Simulation summary

- Lu3Pd (space group Pnma): DFT (r2SCAN) unit cell volume (Z = 4) 412.6 Å³
- GaSF (space group P3m1): rVV10 unit cell volume (3 atoms) 58.97 Å³
- RaSe3Zr (space group P63cm): r²SCAN+rVV10 unit cell volume (Z = 6) 883.8 Å³, volume per atom 29.46 Å³
- AlGa2InP4 (space group P-4m2): DFT (r2SCAN) unit cell volume 172.8 Å³, number of formula units Z 1, volume per atom 21.59 Å³
- N4SrTi2Zn (space group P4mm): DFT (r2SCAN) unit cell volume (Z = 1) 107.8 Å³
- Pt4GeSi (space group P4/mmm): r²SCAN-L unit cell volume 98.55 Å³, number of formula units Z 1
- AlGa2P2Sb (space group P3m1): MACE-MPA-0 (machine-learned potential) unit cell volume 142.0 Å³, number of atoms in the cell 6
- Al7RhTi4 (space group Pmmm): PET-OMat-S (machine-learned potential) unit cell volume (12 atoms) 188.0 Å³, volume per atom 15.67 Å³